Computed values

With PBEsol, at the ground state's structure, we obtain for orthorhombic YAlO<sub>3</sub> an estimated depth of Ce³⁺'s 5d level below the conduction band of 0.65 eV.
With r2SCAN+U, at the ground state's structure, we obtain for monoclinic Cl4 I2 La1 Y1 (C2, no. 5) an estimated depth of Ce³⁺'s 5d level below the conduction band of 0.76 eV.